{"formula": "YMg2", "sg": "I4/mmm", "xc": "r2SCAN meta-GGA", "unit cell volume (6 atoms) [Å³]": 155.8, "volume per atom [Å³]": 25.96}
{"formula": "orthorhombic Cs₃LiSn₄", "sg": "Cmcm", "xc": "r2SCAN meta-GGA", "unit cell volume [Å³]": 1467, "number of formula units Z": 4}
{"formula": "CoPO4", "sg": "I-4", "xc": "r2SCAN+U", "unit cell volume (12 atoms) [Å³]": 183.6, "volume per atom [Å³]": 15.30}
{"formula": "orthorhombic KAu₂Tl", "sg": "Pmma", "xc": "r2SCAN meta-GGA", "unit cell volume [Å³]": 212.8, "number of formula units Z": 2, "volume per atom [Å³]": 26.60}
{"formula": "tetragonal YTi₂Mn₃", "sg": "P4/mmm", "xc": "mBEEF", "remark": "doubtful: the cell isn't fully relaxed", "unit cell volume (6 atoms) [Å³]": 107.4}
{"formula": "tetragonal PZT 50/50 (Pb₂ZrTiO₆)", "sg": "P4mm", "xc": "RPBE", "unit cell volume (10 atoms) [Å³]": 150.2}
{"formula": "triclinic Sn₃Si", "sg": "P1", "xc": "MACE-MPA-0 (machine-learned potential)", "remark": "doubtful", "unit cell volume [Å³]": 229.2, "number of formula units Z": 2}
{"formula": "trigonal CrWHfN₃", "sg": "P3m1", "xc": "PET-OMat-S (machine-learned potential)", "remark": "not the ground state", "unit cell volume [Å³]": 61.31, "number of formula units Z": 1}
{"formula": "orthorhombic Ba₂AgO₃", "sg": "Immm", "xc": "r2SCAN meta-GGA", "unit cell volume [Å³]": 218.2, "number of formula units Z": 2}
{"formula": "L12 TiRh₃", "xc": "GGA-PBEsol", "unit cell volume [Å³]": 54.82, "number of atoms in the cell": 4}
{"formula": "PbSn2ZnSe4", "sg": "Pmm2", "xc": "r2SCAN meta-GGA", "unit cell volume [Å³]": 214.9, "number of formula units Z": 1}
{"formula": "ilmenite-type MnSnO3", "sg": "R-3", "xc": "r2SCAN meta-GGA", "remark": "not the ground state", "unit cell volume (hexagonal axes, 30 atoms) [Å³]": 360.9}